{"formula": "C10H20O2", "sg": "P21", "xc": "r2SCAN+rVV10", "electron density-of-states effective mass [m_e]": 2.7, "conduction band effective density of states Nc at 300 K [per cm³]": 1.1e+20, "CB1–CB2 separation [eV]": 0.21, "hole eff. mass [m_e]": 28, "m*_DOS,h [m_e]": 19, "valence-band effective DOS at 300 K [per cm³]": 2.2e+21}
{"formula": "MoW₃Cu₄O₁₆", "sg": "P1", "xc": "DFT-r2SCAN", "electron density-of-states effective mass [m_e]": 8.6, "conduction band effective density of states Nc at 300 K [per cm³]": 6.3e+20, "splitting between the lowest CB and the next like-spin CB [eV]": 0.03, "hole eff. mass [m_e]": 7.5, "m*_DOS,h [m_e]": 9.0, "valence-band effective DOS at 300 K [per cm³]": 6.8e+20}